DFT results

Q: What does HISS give for Ba2N2Cl (C2/c, monoclinic)?
A: The unit cell volume (20 atoms) is 468.6 Å³ and the volume per atom is 23.43 Å³.